[PET-OMat-S (machine-learned potential)] ordered Mg1.5Zn0.5Ag (Cmmm, #65) (remark: without LO-TO splitting): top optical phonon = 234 cm-1
[PET-OMat-S (machine-learned potential)] CaLaGaSi (Amm2, #38) (remark: without LO-TO splitting): top optical phonon = 270 cm-1
[MACE-MPA-0 (machine-learned potential)] SrCdCu4O6 (Pmm2, #25), +3.6% equibiaxial strain in (001), other strain components zero (remark: without LO-TO splitting): top optical phonon = 518 cm-1
[r²SCAN] GaCr4Se8 (F-43m, #216) (remark: without LO-TO splitting): top optical phonon = 283 cm-1